Computed values

La<sub>4</sub>SiAs<sub>2</sub> (I-42d, tetragonal), (211)-oriented surface, top layer a half layer of La, then 2 La and SiAs by r2SCAN+rVV10 => work function Φ 2.19 eV